[PBEsol with the coupling to phonons] Li2H [R-3m]: electronic specific heat coefficient γ = 2.30 mJ/(mol K²)
[PBEsol with the coupling to phonons] BiNb2S4 [R-3m]: electronic specific heat coefficient γ = 11.06 mJ/(mol K²)
[PBEsol with the coupling to phonons] LaAuSi [I4_1md]: electronic specific heat coefficient γ = 9.24 mJ/(mol K²)
[PBEsol with the coupling to phonons] Ra7BaPt [I4mm]: electronic specific heat coefficient γ = 13.07 mJ/(mol K²)
[PBEsol with the coupling to phonons] LiAgB2 [R3m]: electronic specific heat coefficient γ = 3.85 mJ/(mol K²)
[PBEsol with the coupling to phonons] TiRe [Pm-3m]: electronic specific heat coefficient γ = 3.84 mJ/(mol K²)
[PBEsol with the coupling to phonons] Ti5Tc2Zn [P4/mmm]: electronic specific heat coefficient γ = 31.55 mJ/(mol K²)
[PBEsol with the coupling to phonons] ThBe2Si2 [I4/mmm]: electronic specific heat coefficient γ = 7.74 mJ/(mol K²)
[PBEsol with the coupling to phonons] BaCuS2 [P4/nmm]: electronic specific heat coefficient γ = 4.91 mJ/(mol K²)
[PBEsol with the coupling to phonons] Th2CP [R-3m]: electronic specific heat coefficient γ = 6.15 mJ/(mol K²)
[PBEsol with the coupling to phonons] SrGa4 [I4/mmm]: electronic specific heat coefficient γ = 3.00 mJ/(mol K²)
[PBEsol with the coupling to phonons] BaCu2Ge2 [I4/mmm]: electronic specific heat coefficient γ = 6.86 mJ/(mol K²)
[PBEsol with the coupling to phonons] La6YTh [P3m1]: electronic specific heat coefficient γ = 73.33 mJ/(mol K²)
[PBEsol with the coupling to phonons] Pt4Ag4Cd [I4/mmm]: electronic specific heat coefficient γ = 9.99 mJ/(mol K²)
[PBEsol with the coupling to phonons] ScBe [Pm-3m]: electronic specific heat coefficient γ = 6.15 mJ/(mol K²)
[PBEsol with the coupling to phonons] LaMg2Ni [Cmcm]: electronic specific heat coefficient γ = 8.58 mJ/(mol K²)
[PBEsol with the coupling to phonons] HfBeB [Pmmm]: electronic specific heat coefficient γ = 4.39 mJ/(mol K²)
[PBEsol with the coupling to phonons] LuYRh2 [Fm-3m]: electronic specific heat coefficient γ = 4.42 mJ/(mol K²)
[PBEsol with the coupling to phonons] CuBe [Pm-3m]: electronic specific heat coefficient γ = 1.52 mJ/(mol K²)
[PBEsol with the coupling to phonons] Zr6OsBi2 [P-62m]: electronic specific heat coefficient γ = 41.37 mJ/(mol K²)
[PBEsol with the coupling to phonons] Ti2Ir [I4/mmm]: electronic specific heat coefficient γ = 3.29 mJ/(mol K²)
[PBEsol with the coupling to phonons] BaIrSi [P213]: electronic specific heat coefficient γ = 11.67 mJ/(mol K²)
[PBEsol with the coupling to phonons] Sr2GaGe [Amm2]: electronic specific heat coefficient γ = 4.71 mJ/(mol K²)
[PBEsol with the coupling to phonons] YRu [Pm-3m]: electronic specific heat coefficient γ = 4.09 mJ/(mol K²)